Calculated properties

According to r2SCAN, LaMg11 [No. 141] has an imaginary part of the dielectric constant due to interband transitions at 3 eV of 7.0 and an imaginary part of the dielectric constant due to interband transitions at 5 eV of 1.1.